r2SCAN+rVV10 gives NbSiTe (P4/nmm, tetragonal) a unit cell volume of 126.1 Å³ and a number of atoms in the cell of 6.
r²SCAN gives YTaO4 (P21) a cell volume V (12 atoms) of 142.3 Å³.
HSE predicts that Ti2Nb2Ru (R-3m) has a unit-cell volume (hexagonal axes, 15 atoms) of 245.0 Å³.
PET-OMat-S+D3(BJ) (machine-learned potential) predicts that LuScAlN3 (Imm2, orthorhombic) has a volume of the unit cell of 132.0 Å³ and a number of formula units Z of 2.
GGA-PBEsol predicts that ZnSnCTe (R3m, rhombohedral) has a volume of the unit cell (hexagonal axes) of 256.9 Å³ and a number of atoms in the cell of 12.
r²SCAN predicts that LaAuPb (P63/mmc) has a unit cell volume (Z = 2) of 166.7 Å³ and a volume per atom of 27.79 Å³.
GGA-PBEsol gives ordered Ca0.5Sr0.5HfO3 (P4/mmm, tetragonal) a unit cell volume (10 atoms) of 135.7 Å³ and a volume per atom of 13.57 Å³.
r²SCAN predicts that RbSr2TaO5 (Immm, orthorhombic) has a cell volume V (Z = 2) of 290.8 Å³.
GGA-PBE predicts that ilmenite cobalt metatitanate has a unit-cell volume (hexagonal axes, Z = 6) of 310.7 Å³.
r²SCAN gives CoPd3 (P6_3/mmc, hexagonal) a unit-cell volume of 113.3 Å³ and a number of atoms in the cell of 8.
MACE-MPA-0 (machine-learned potential) predicts that bismuth cobaltate (R3c, rhombohedral) has a cell volume (hexagonal axes, 30 atoms) of 378.1 Å³.
PET-OMAD-S (machine-learned potential) gives rock-salt PbTe (Fm-3m) a cell volume of 267.1 Å³, a number of atoms in the cell of 8 and a volume per atom of 33.39 Å³.
r2SCAN+U predicts that VTcF6 (R-3) has a cell volume V (hexagonal axes) of 322.3 Å³ and a number of formula units Z of 3.
r2SCAN+rVV10 predicts that K3Au3Bi2 (I-43m, cubic) has a cell volume (Z = 4) of 955.5 Å³.
r²SCAN predicts that K2Ti5Te8 (Pm, monoclinic) has a unit cell volume of 422.9 Å³ and a number of atoms in the cell of 15.
GGA-PBEsol predicts that SrCa2NAs (P4/mmm, tetragonal) has a conventional cell volume of 112.2 Å³ and a number of formula units Z of 1.